DFT results

r²SCAN+U run on calcium fluoride CaF2 [#162] finished: unit cell volume (9 atoms) = 138.2 Å³, volume per atom = 15.36 Å³
r2SCAN run on intermetallic ZnGa9Al2 [#123] finished: cell volume = 210.0 Å³, number of formula units Z = 1, volume per atom = 17.50 Å³
MACE-MPA-0 (machine-learned potential) run on Th2S3-type Ti2O3 [Pnma] finished: unit cell volume = 182.9 Å³, number of formula units Z = 4, volume per atom = 9.143 Å³
r2SCAN run on intermetallic MnNiZn [#107] finished: cell volume V (6 atoms) = 76.14 Å³, volume per atom = 12.69 Å³
PBEsol run on yttrium gallium aluminum nitride Y2GaAlN4 [#156] finished: unit cell volume = 114.1 Å³, number of formula units Z = 1, volume per atom = 14.27 Å³
PBE run on In2GaAlP2As2 [#6] finished: cell volume V (8 atoms) = 199.2 Å³
MACE-MPA-0 (machine-learned potential) run on ThCr2Si2-type BaRh2As2 [I4/mmm] finished: volume of the conventional unit cell = 223.3 Å³, number of formula units Z = 2
PBE run on intermetallic ScFe6Co6 [#12] finished: unit cell volume = 313.8 Å³, number of atoms in the cell = 26, volume per atom = 12.07 Å³
HSE06+D3 run on ordered GaTe0.5S0.5 [#164] finished: unit cell volume = 208.3 Å³, number of atoms in the cell = 8
HSE06 run on Mo4Ir3Rh [I4/mmm] finished: cell volume (Z = 2) = 231.2 Å³
SevenNet-0 (machine-learned potential) run on Ga4GeBi2Se [#121] finished: conventional cell volume = 464.4 Å³, number of formula units Z = 2
r2SCAN run on Mn4GeS8 [#166] finished: volume of the unit cell (hexagonal axes) = 745.3 Å³, number of atoms in the cell = 39, volume per atom = 19.11 Å³
PET-MAD-S 1.6 (machine-learned potential) run on Cd2SnPbAs2Sb2 [#5] finished: unit cell volume (Z = 2) = 515.9 Å³, volume per atom = 32.24 Å³
HSE06 run on Ge2N2O [Cmc21] finished: conventional cell volume (20 atoms) = 277.3 Å³
r²SCAN+rVV10 run on LaTiAs2 [Fd-3m] finished: conventional cell volume (64 atoms) = 1434 Å³, volume per atom = 22.40 Å³
rVV10 run on AlB5N6 [#189] finished: unit-cell volume (Z = 1) = 118.1 Å³